{"compound": "Nb5S2", "space_group": "I4/mmm, tetragonal", "method": "rVV10", "volume of the unit cell (Z = 2) [Å³]": 251.2}
{"compound": "GaOsReSi2", "space_group": "I4mm, tetragonal", "method": "r²SCAN", "volume of the unit cell (Z = 2) [Å³]": 133.8}
{"compound": "Ba5Ge2N6", "space_group": "C2/c, monoclinic", "method": "HSE06", "unit cell volume (Z = 4) [Å³]": 1045}
{"compound": "MgSc2O4", "space_group": "Fd-3m", "method": "PBE", "unit cell volume (56 atoms) [Å³]": 689.2}
{"compound": "MoZn4Zr", "space_group": "F-43m, cubic", "method": "PET-OMat-S (machine-learned potential)", "cell volume V [Å³]": 368.4, "number of atoms in the cell": 24}
{"compound": "Sn2GeS3", "space_group": "C2/c", "method": "r²SCAN", "unit cell volume [Å³]": 556.3, "number of atoms in the cell": 24}
{"compound": "C3Ga3Nb4Y2", "space_group": "C2/c, monoclinic", "method": "r²SCAN", "unit cell volume (Z = 4) [Å³]": 762.7}
{"compound": "wurtzite CdSe", "space_group": "P63mc, hexagonal", "method": "r²SCAN", "unit-cell volume [Å³]": 116.0, "number of formula units Z": 2}
{"compound": "ordered Ta0.25Nb0.75C", "space_group": "I4/mmm, tetragonal", "method": "HSE06", "unit cell volume [Å³]": 176.4, "number of atoms in the cell": 16}
{"compound": "C2Sc2Ta", "space_group": "C2/c, monoclinic", "method": "OFR2", "volume of the unit cell [Å³]": 288.1, "number of atoms in the cell": 20}
{"compound": "CoPdPAs", "space_group": "Pmm2", "method": "PBEsol", "unit cell volume [Å³]": 113.8, "number of formula units Z": 2, "volume per atom [Å³]": 14.22}
{"compound": "BLiO4Si", "space_group": "Pc, monoclinic", "method": "r²SCAN", "conventional cell volume (42 atoms) [Å³]": 395.2}
{"compound": "double perovskite Cl6Cs2NaSc", "space_group": "Fm-3m, cubic", "method": "PET-OMAD-S (machine-learned potential)", "unit cell volume (Z = 4) [Å³]": 1131, "volume per atom [Å³]": 28.28}
{"compound": "GaLiSe4Zn2", "space_group": "I-42m, tetragonal", "method": "r²SCAN+rVV10", "unit-cell volume [Å³]": 361.3, "number of atoms in the cell": 16}
{"compound": "CsCl-type CoHf", "method": "PET-OMat-S (machine-learned potential)", "volume of the conventional unit cell [Å³]": 31.49, "number of atoms in the cell": 2}
{"compound": "Ag2HgSiSe4", "space_group": "I-42m", "method": "r²SCAN", "unit cell volume [Å³]": 413.9, "number of formula units Z": 2}
{"compound": "CdCu2S2Se2Sn", "space_group": "Fmm2, orthorhombic", "method": "r²SCAN", "unit cell volume [Å³]": 730.7, "number of formula units Z": 4}
{"compound": "GaMg4Pd", "space_group": "I422, tetragonal", "method": "rMS-RPBEl", "volume of the unit cell [Å³]": 236.8, "number of atoms in the cell": 12}
{"compound": "Cu2Mo2Te5", "space_group": "P312", "method": "r²SCAN+rVV10", "volume of the unit cell (54 atoms) [Å³]": 1293}
{"compound": "Pt3Sn2Zn3", "space_group": "Pmm2, orthorhombic", "method": "PBEsol", "cell volume [Å³]": 130.6, "number of atoms in the cell": 8, "volume per atom [Å³]": 16.32}
{"compound": "C2IrTa2", "space_group": "I4/mmm, tetragonal", "method": "PBEsol", "volume of the conventional unit cell [Å³]": 117.9, "number of atoms in the cell": 10, "volume per atom [Å³]": 11.79}
{"compound": "GeSi3Ti2", "space_group": "C2221, orthorhombic", "method": "r²SCAN", "unit cell volume [Å³]": 346.3, "number of formula units Z": 4}
{"compound": "CaWO4", "space_group": "I41/a", "method": "r²SCAN+D3(BJ)", "volume of the unit cell [Å³]": 307.4, "number of atoms in the cell": 24}
{"compound": "CsSe30Zr28", "space_group": "P-6, hexagonal", "method": "r²SCAN", "unit-cell volume [Å³]": 1250, "number of atoms in the cell": 59}
{"compound": "Ca4SnGeP4", "space_group": "Cm", "method": "PET-MAD-S 1.6 (machine-learned potential)", "unit cell volume [Å³]": 470.5, "number of atoms in the cell": 20, "volume per atom [Å³]": 23.53}
{"compound": "beta-quartz GeO2", "method": "PET-OMat-S (machine-learned potential)", "cell volume V [Å³]": 151.1, "number of atoms in the cell": 9, "volume per atom [Å³]": 16.79}
{"compound": "Ba2CuTe3", "space_group": "Cmcm, orthorhombic", "method": "r²SCAN", "cell volume [Å³]": 5430, "number of atoms in the cell": 144}
{"compound": "pyrite IrO2", "method": "PBEsol", "volume of the unit cell (12 atoms) [Å³]": 116.0}
{"compound": "LaMoO6SrTi", "space_group": "P-1, triclinic", "method": "r²SCAN", "cell volume V [Å³]": 250.8, "number of formula units Z": 2, "volume per atom [Å³]": 12.54}
{"compound": "C3GeSi6", "space_group": "R3m", "method": "GFN1-xTB (tight binding)", "unit-cell volume (hexagonal axes) [Å³]": 465.6, "number of formula units Z": 3}
{"compound": "HfSe2", "space_group": "C2/m, monoclinic", "method": "LDA", "conventional cell volume [Å³]": 140.1, "number of formula units Z": 2}
{"compound": "AuSeCl", "space_group": "P21/m", "method": "HSE06+D3", "unit cell volume [Å³]": 136.3, "number of atoms in the cell": 6}